Computed values

With r²SCAN+rVV10, we obtain for Cs2ThI2Br4 in I4/mmm, tetragonal a hull distance of 7 meV/atom, a cohesive energy of 3.79 eV atom⁻¹, a density of 4.77 g/cm3 and a formation energy per atom including spin-orbit coupling of -1.925 eV atom⁻¹.

Calculations on Ba3SrPu2O9 in C2/m, monoclinic with DFT-r2SCAN yield a hull distance of 34 meV/atom, a cohesive energy of 5.79 eV atom⁻¹, a density of 7.29 g/cm3 and a formation energy per atom including spin-orbit coupling of -3.165 eV atom⁻¹.

Calculations on C2H7O8P2Yb in P-1, triclinic with r²SCAN+rVV10 yield a hull distance of 128 meV/atom, a cohesive energy of 4.73 eV atom⁻¹, a density of 3.29 g/cm3 and a formation energy per atom including spin-orbit coupling of -1.543 eV atom⁻¹.

With r²SCAN+U, we obtain for EuNiF5 in C2/c, monoclinic a hull distance of 68 meV/atom and a density of 4.91 g/cm3.